Os<sub>2</sub>Si<sub>3</sub> (space group Pbcn), substitutional N impurity at the Si site (NSi), 8d (0.13, 0.4, 0.4), at the defect's most favourable chemical potentials
functional: r2SCAN with HSE06 band edges
remark: further charges may be stable
formation energy with the Fermi level at midgap: 4.74 eV

Y2Pd3GaSn4 (space group P-4m2)
functional: r²SCAN
unscreened plasma energy of the conduction electrons: 3.85 eV
smallest principal value of unscreened ħω_p: 2.26 eV
lowest volume plasmon energy E<sub>p</sub>: 13.82 eV
solar-weighted absorptance of an optically thick sample: 44 %
visible light transmission (VLT) through a 10 nm film: 21 %
spectral extent of optical hyperbolicity: 0.00 eV

Hf<sub>5</sub>Ru<sub>4</sub>Zn (space group P4/mmm)
functional: r²SCAN
interband ε<sub>2</sub> at 0.5 eV: 54
interband ε<sub>2</sub> at 0.75 eV: 38
interband ε<sub>2</sub> at 1 eV: 30
interband ε<sub>2</sub> at 1.25 eV: 24
interband ε<sub>2</sub> at 1.5 eV: 26
interband ε<sub>2</sub> at 2 eV: 25

Ca<sub>3</sub>B<sub>2</sub>N<sub>4</sub> (space group I2<sub>1</sub>3), (110)-oriented surface
functional: r²SCAN
surface energy per unit area: 0.85 J/m²

MgZnO<sub>2</sub> (space group P3m1), substitutional Li impurity at the Zn site (LiZn)
functional: DD-RSH-CAM
remark: further charges may be stable
(0/-1) thermodynamic transition level above the valence band edge: 1.96 eV
(0/-1) thermodynamic transition level below the conduction band edge: 3.47 eV

CoVTe2 (cobalt vanadium telluride) (space group P21/c)
functional: r2SCAN+rVV10
magnetic moment: 0.00 μ_B/atom

fcc Ag (110) grown on tetragonal ZnSiAs<sub>2</sub> (101)
functional: r2SCAN+rVV10
remark: this method failed a lab check: work of separation
separation work: 1.04 J/m²

Ta<sub>3</sub>Fe<sub>8</sub>Ga (space group P3m1)
functional: r²SCAN
magnetic moment: 1.31 μ_B/atom

GeSiS<sub>4</sub> (space group I-4), (101)-oriented surface, outermost layer half a layer of S, subsurface S and Si, from the bulk band edges
functional: r²SCAN
surface electron affinity χ: 5.11 eV

AsS (space group Cmc2<sub>1</sub>)
functional: LDA
DOS within ~0.4 eV of E<sub>F</sub>: 0.431 states/eV per atom

Mg6Rh2Pd (space group P-3m1)
functional: r²SCAN
interband ε<sub>2</sub> at 3 eV: 11
interband ε<sub>2</sub> at 5 eV: 4.3

SrGeSe<sub>2</sub> (space group C2/c)
functional: r2SCAN+rVV10 shifted to the HSE06 gap
calculated absorption onset relative to the band gap: 0.18 eV
photon energy at which the direct absorption coefficient reaches 10 μm⁻¹: 2.70 eV
optical absorption coefficient for vertical transitions at a wavelength of 589 nm: 1.7 per μm
ideal solar cell efficiency for a 0.5 μm thick absorber with direct absorption only: 20.2 %